First-principles data

We ran r2SCAN+SOC on Ta5Pb [Cmmm] and found that its unit cell volume is 224.9 Å³ and its number of atoms in the cell is 12.
When FeTa2Te6 [C2/m] is calculated with r2SCAN+rVV10, the volume of the conventional unit cell (Z = 4) is 972.7 Å³.
When Hf3Ta3Zr2V [R3] is calculated with vdW-DF3-opt1, the conventional cell volume (hexagonal axes, 27 atoms) is 520.4 Å³.
We ran DFT (LDA) on HfPd2Li [Fm-3m] and found that its volume of the conventional unit cell is 242.6 Å³ and its number of atoms in the cell is 16.
We ran SOGGA11 on ordered VGe0.5Sn0.5 [Pmm2] and found that its unit cell volume is 161.3 Å³ and its number of atoms in the cell is 8.
We ran DFT-r2SCAN on Ta8AsS [P4mm] and found that its unit-cell volume is 177.7 Å³, its number of atoms in the cell is 10 and its volume per atom is 17.77 Å³.
When C16 Zr2Ni [I4/mcm] is calculated with DFT-r2SCAN, the cell volume (12 atoms) is 219.8 Å³.
We ran DFT-HSE06 on Lu3GaO6 [R-3] and found that its unit cell volume (hexagonal axes) is 771.0 Å³, its number of formula units Z is 6 and its volume per atom is 12.85 Å³.
We ran DFT-PBEsol on CrIr2 [Fmmm] (remark: doubtful: it relaxed to a cell whose proportions differ from the given one's by over 8%) and found that its volume of the conventional unit cell is 157.8 Å³, its number of formula units Z is 4 and its volume per atom is 13.15 Å³.
We ran DFT-r2SCAN on Rb4Br2IClF4 [Amm2] and found that its volume of the conventional unit cell is 654.7 Å³, its number of atoms in the cell is 24 and its volume per atom is 27.28 Å³.
We ran MACE-MPA-0+D3(BJ) (machine-learned potential) on orthorhombic BaBr2 [Pnma] and found that its volume of the conventional unit cell is 404.8 Å³ and its number of formula units Z is 4.
We ran DFT-PBEsol on Cd2P2O7 [C2/m] and found that its unit cell volume is 273.9 Å³ and its number of formula units Z is 2.